crystal, symmetry, method, remark, result
BaSr2Sc6Zr6Sb6S3, "Immm, No. 71", DFT-r2SCAN, -, total magnetic moment 0.00 μB per formula unit
MnAuCuAl, "F-43m, No. 216", DFT-r2SCAN, -, M_tot per f.u. 3.76 Bohr magnetons
1T-CrTe2, P-3m1, DFT (LDA), -, total spin moment 2.37 μB/formula unit
Pd4CuAg, "P-3m1, No. 164", r2SCAN-L, -, net magnetic moment 0.00 μB/formula unit
Mn4O5(OH)3, "P-1, No. 2", r2SCAN+U, the magnetic order is undecided, total spin moment 0.00 μB per formula unit
Sr3NiN3, "Cmcm, No. 63", DFT-r2SCAN, -, total magnetic moment per formula unit 0.00 μB
Ti2W3N5, "C2/m, No. 12", DFT-r2SCAN, -, magnetic moment 0.00 μB/formula unit
La6GeTe5, "P-3m1, No. 164", rev-vdW-DF2, -, magnetic moment 0.00 μB per formula unit
FePtNi, P3m1, DFT-PBE, another spin order may be lower, total spin moment 3.74 μB per formula unit
CaScMoO4, "Pnma, No. 62", r2SCAN+U, -, magnetic moment 0.00 μB per formula unit
ZnP2S4, "Cc, No. 9", DFT-r2SCAN, -, net moment per formula unit 0.00 μB
Sr3Al2As4, "C2/c, No. 15", DFT-r2SCAN, -, magnetic moment per formula unit 0.00 μB
Ti2GeO2, "P1, No. 1", DFT-r2SCAN, the magnetic order is undecided, magnetic moment 0.1 μB per formula unit
KBaVO4, "Pnma, No. 62", r2SCAN+rVV10, -, M_tot per f.u. 0.00 Bohr magnetons
Ir2Pt6BeSi3, "F-43m, No. 216", DFT-r2SCAN, -, net moment per formula unit 0.00 μB
Na5PbH, C2/m, DFT-r2SCAN, -, magnetic moment per formula unit 0.00 μB